DFT results

Q: What does r²SCAN give for an isolated Bi solute atom in FeNi8 (I4/mmm) (remark: it replaces Fe)?
A: The ΔH_sol at saturation is 1.91 eV and the volume change of the host lattice is 11.8 Å³ per solute atom.

Task: estimate the r²SCAN result for an isolated Si solute atom in YNi12B6 (R-3m) (remark: it replaces B).
Answer: ΔH_sol at saturation 0.73 eV and volume change of the host lattice 7.2 Å³ per solute atom

Q: What does r²SCAN give for dilute carbon-site oxygen in GdRu2SiC (Cmcm)?
A: The ΔH_sol at saturation is 2.57 eV and the volume change of the host lattice is -0.4 Å³ per solute atom.

Task: estimate the r²SCAN result for an isolated Mn solute atom in CaMg2Au (Cmcm) (remark: it replaces Mg).
Answer: ΔH_sol at saturation 0.60 eV, volume change of the host lattice -5.6 Å³ per solute atom and magnetic moment m of the solute 4.3 μ_B